compound  symmetry  case  functional  remark  result
cubic Cu3Au(100)/PbFCl-type LaSF(101) interface, fit 3  -  -  r2SCAN+rVV10  this method failed a lab check: work of separation  work of separation 1.34 J/m²
cubic NaSrInWO6  #216  -  HSE06  -  calculated least direct gap 4.72 eV; calculated band gap with spin-orbit coupling 4.64 eV; density 6.46 g/cm³; energy above competing phases 83 meV/atom
L10 iron platinum  -  (102) slab  r2SCAN  -  surface energy 2.2 J/m²
hexagonal GeC (germanium carbide)  #187  -  TM  -  calculated band gap 0.5 eV
trigonal Ru5RhPt2  #156  uniaxially strained by +2.25% along [11-20], zero transverse strain  r2SCAN  -  density of states within about 0.2 eV of the Fermi level 1.026 states/eV per atom; energy relative to the unstrained cell 10.51 meV/atom; uniaxial stress, positive in tension 10.55 GPa
monoclinic BaO2 (barium peroxide)  #14  -  r2SCAN  -  hole Frohlich coupling 10.2; mean longitudinal polar phonon 41 meV
WFe22B6  F-43m  -  r2SCAN  -  calculated band gap 0.0 eV
CaLaPt4In2  P-6m2  -  r2SCAN  -  electrons per atom (filled shells, In 5s) 1.3; band centre from the Fermi level (filled shells, In 5s) -6.08 eV; electrons per atom (filled shells, In 5p) 2.1; band centre from the Fermi level (filled shells, In 5p) -3.43 eV
rhombohedral BaGeF  #166  -  r2SCAN  -  bulk modulus 53 GPa
orthorhombic NaCaAsO4  #62  -  r2SCAN  -  quadrupole coupling size (Ca) 2.87 MHz; highest NQR line (Ca) 0.616 MHz; field gradient Vzz (As) -3.16 ×10²¹ V/m²; field gradient's asymmetry (As) 0.80; quadrupole coupling size (As) 23.8 MHz; highest NQR line (As) 13.1 MHz
tetragonal PrOI (praseodymium oxyiodide)  #129  -  r2SCAN+rVV10  -  rms displacement along one axis at 298 K (Pr) 0.083 Å; rms displacement along one axis at 298 K (O) 0.090 Å; rms displacement along one axis at 298 K (I) 0.112 Å
Cs2PdI2Br4  I4/mmm  -  r2SCAN+rVV10  -  mean on site force constant (Cs) 21 N/m; mean on site force constant (Pd) 200 N/m; mean on site force constant (I) 41 N/m; mean on site force constant (Br) 71 N/m